Calculated properties

BLYP run on KMgBi (P4/nmm, No. 129) finished: unit-cell volume = 216.3 Å³, number of formula units Z = 2, volume per atom = 36.05 Å³